1. DyH₂(111) on Si(110): r2SCAN+rVV10 (remark: this method failed a lab check: work of separation) work of separation W_sep 2.07 J/m^2
2. Fddd RuAl2(001) on F-43m AlP(100): r2SCAN+rVV10 work of separation W_sep 1.86 J/m^2, minimum interfacial distance 2.32 Å, interface dipole potential 0.0241 eV
3. P63mc ZnO(10-10) on C2/m AlNbO4(001): r2SCAN+rVV10 work of separation W_sep 1.12 J/m^2, minimum interfacial distance 1.96 Å, interface dipole potential -0.0418 eV
4. LaZn(100) on NdSe(100): r2SCAN+rVV10 work of separation W_sep 1.46 J/m^2, minimum interfacial distance 2.61 Å, ΔΦ (LaZn relative to NdSe) 1.48 eV
5. YAlO₃(001) on NaN₃(011̄2): r2SCAN+rVV10 work of separation W_sep 0.938 J/m^2, minimum interfacial distance 2.22 Å, interface dipole potential 1.03 eV
6. ZrS(001) on Li(100): r2SCAN+rVV10 work of separation W_sep 0.849 J/m^2, minimum interfacial distance 2.49 Å, ΔΦ (ZrS relative to Li) 0.423 eV
7. Sn(110) on NiB(111), coincidence cell 3: r2SCAN+rVV10 work of separation W_sep 1.72 J/m^2, minimum interfacial distance 2.41 Å, ΔΦ (Sn relative to NiB) -0.787 eV
8. Mg₃P₂O₈(011) on WSe₂(0001): r2SCAN+rVV10 work of separation W_sep 0.187 J/m^2, minimum interfacial distance 2.79 Å, interface dipole potential 0.175 eV
9. RuP₂(010) on Ta₃N₅(001): r2SCAN+rVV10 work of separation W_sep 1.80 J/m^2, minimum interfacial distance 1.67 Å, interface dipole potential 1.80 eV
10. Si(110) on Gd₃NbO₇(100), coincidence cell 2: r2SCAN+rVV10 work of separation W_sep 1.73 J/m^2, minimum interfacial distance 1.64 Å, interface dipole potential 3.11 eV
11. hexagonal MoS₂(0001) on CsF(100): r2SCAN+rVV10 work of separation W_sep 0.22 J/m^2, minimum interfacial distance 3.66 Å, interface dipole potential 0.06 eV
12. Cu(110) on AgGaTe₂(110): r2SCAN+rVV10 (remark: this method failed a lab check: work of separation) work of separation W_sep 1.75 J/m^2
13. Al(100) on Rh₂P(111): r2SCAN+rVV10 work of separation W_sep 3.13 J/m^2, minimum interfacial distance 2.35 Å, ΔΦ (Al relative to Rh₂P) -0.396 eV
14. Nb₂GaC(101̄0) on InGaSb₂(100) [zincblende (110)]: r2SCAN+rVV10 (remark: this method failed a lab check: work of separation) work of separation W_sep 1.14 J/m^2
15. CdZnTe₂(001) [zincblende (100)] on SrTiN₂(001): r2SCAN+rVV10 work of separation W_sep 0.94 J/m^2, minimum interfacial distance 1.94 Å, interface dipole potential 2.24 eV
16. Gd₂BiO₂(001) on RuSi(110): r2SCAN+rVV10 (remark: this method failed a lab check: work of separation) work of separation W_sep 2.85 J/m^2
17. CoGe(100) on SiC(110) [F4̄3m]: r2SCAN+rVV10 (remark: this method failed a lab check: work of separation) work of separation W_sep 2.84 J/m^2
18. Sr₂Nb₅O₉(001) on ThIr₅(101̄0): r2SCAN+rVV10 work of separation W_sep 2.35 J/m^2, minimum interfacial distance 2.10 Å, ΔΦ (Sr₂Nb₅O₉ relative to ThIr₅) -0.605 eV
19. LaAsTe(101) on Cu₂CdGeTe₄(001): r2SCAN+rVV10 work of separation W_sep 0.45 J/m^2, minimum interfacial distance 2.56 Å, interface dipole potential -0.53 eV
20. Al(001) on WC-ended W2C(110) (ζ-Fe2N structure): r2SCAN+rVV10 (remark: this method failed its lab check) work of separation W_sep 3.38 J/m^2, effective work of adhesion min(W_sep, 2γ_metal) 2.39 J/m^2, contact angle 0 °
21. CuBr(110) on AlGaAs₂(100) [zincblende (110)]: r2SCAN+rVV10 work of separation W_sep 1.07 J/m^2, minimum interfacial distance 2.29 Å, interface dipole potential -0.258 eV
22. F-43m ZnSe(110) on Pnma Sr3GeO(100): r2SCAN+rVV10 work of separation W_sep 1.31 J/m^2, minimum interfacial distance 2.25 Å, interface dipole potential 2.27 eV
23. NaBr(100) on ZrSe₃(001): r2SCAN+rVV10 work of separation W_sep 0.213 J/m^2, minimum interfacial distance 3.48 Å, interface dipole potential 0.0726 eV
24. Fe(110)/NiGe(210) (MnP structure) interface: r2SCAN+rVV10 work of separation W_sep 2.96 J/m^2, effective work of adhesion min(W_sep, 2γ_metal) 2.96 J/m^2, contact angle 88 °, interface spacing 1.03 Å